r2SCAN with HSE06 band edges predicts that chlorine substituting for oxygen in Mg5(BO3)3F (#62) (on the 8d position, fractional coordinates 0.01, 0.14, 0.81) has a 0–0 transition energy for hole capture starting from charge state -1 of 4.83 eV, a relaxation energy for hole capture in charge state -1 of 1.99 eV, an average phonon energy for hole capture in charge state -1 of 113 meV, a lower bound on the electron–phonon coupling strength (Huang–Rhys S) for hole capture at defect charge -1 of 17.6, a classical hole capture barrier (q = -1) of 1.01 eV and a photoluminescence peak energy for radiative recombination of a valence-band hole with the defect in charge state -1 of 2.84 eV.